Simulation summary

cubic lutetium manganese selenide LuMn₆Se₈ [Fm3̄m, no. 225] by r2SCAN meta-GGA (remark: not the ground state) => cell volume (60 atoms) 1852 Å³, volume per atom 30.86 Å³
orthorhombic hafnium tin oxide HfSn₃O₈ [Immm, no. 71] by PET-OMAD-S (machine-learned potential) => unit cell volume 294.0 Å³, number of formula units Z 2